DFT results

rock-salt silver(I) fluoride, p-type carriers by HSE06 + SOC → thermoelectric power at 600 K and a carrier density of 1e+18 cm⁻³ 891 μV/K, thermoelectric power at 600 K and a carrier density of 1e+19 cm⁻³ 692 μV/K, thermoelectric power at 600 K and a carrier density of 1e+20 cm⁻³ 494 μV/K, thermoelectric power at 600 K and a carrier density of 1e+21 cm⁻³ 295 μV/K
CoGaO3 [P63/mmc] by HSE06+BSE → excitation energy of the lowest-lying bright excitonic state 3.699 eV, photon energy at which the absorption coefficient reaches 10 μm⁻¹ 3.554 eV
Na2Mn(CO3)(PO4) [P21/m] by r2SCAN + SOC → magnetocrystalline anisotropy constant 0.37 MJ/m³, magnetocrystalline anisotropy (MCA) 0.35 meV per magnetic atom, anisotropy field Ba 3.0 T, dimensionless magnetic hardness (κ) 2.21, upper limit of the energy product 19 kJ/m³, spin magnetization μ₀M 0.31 T
antiperovskite Ca3OSn [Pm-3m] by r2SCAN + SOC (remark: The undoped crystal's own electrons and holes change the coefficient by 10 μV/K or more up to 10¹⁸ per cm³ at 300 K, up to 10¹⁹ at 600 K and up to 10¹⁹ at 900 K, and the second set's often at heavier doping and lower temperature too. Those values hang on the gap, and on giving electrons and holes the same relaxation time. r2SCAN usually makes a gap too narrow. HSE06 gives these bands a gap of 0.23 eV) → thermopower of the undoped material at 600 K assuming DOS-proportional scattering 27 μV/K, thermopower of the undoped material at 900 K assuming DOS-proportional scattering 25 μV/K
K2SiN2 [I-42d] by r2SCAN meta-GGA → formation energy -0.49 eV atom⁻¹
cubic Mg2Ge(110) covered by orthorhombic Ba2ZnAs2(010) by r2SCAN+rVV10 → interface separation energy 0.603 J/m^2, shortest film–substrate distance 2.95 Å, dipole potential step across the interface -1.81 eV
Zn2TiO4 [P4322], Ti vacancy, in the growth that favours it most by r2SCAN with HSE06 band edges (remark: further charges may be stable) → defect formation energy ΔHD,q (q = -3, EF = EV) 10.82 eV, defect formation energy ΔHD,q (q = -4, EF = EV) 12.98 eV
N7Sr5W2 [P-1] by r2SCAN shifted to the HSE06 gap → n∞ 2.33, clamped-ion dielectric permittivity ε(∞) 5.42, n(589 nm) 2.51, long-wavelength birefringence 0.156, birefringence value (Δn) at λ = 589 nm 0.247, photon energy at which the direct absorption coefficient reaches 1 μm⁻¹ 2.25 eV
C3Hf4Sn [P63/mmc] by TPSS → volume 14.9 Å^3/atom
Au2CLa6N [P21/c] by r2SCAN meta-GGA → average Bader volume of La 24.8 Å3, average Bader volume of Au 39.3 Å3, average Bader volume of C 18.6 Å3, average Bader volume of N 16.3 Å3
MoO6Sr3 [C2/m], under 5 GPa pressure by r2SCAN meta-GGA → computed energy band gap 2.62 eV
GeKS4Y [P21], at 600 kelvin by r2SCAN+rVV10 → frequency at which the normalised accumulated lattice thermal conductivity reaches 50% 37 1/cm, frequency at which the normalised accumulated lattice thermal conductivity reaches 90% 155 1/cm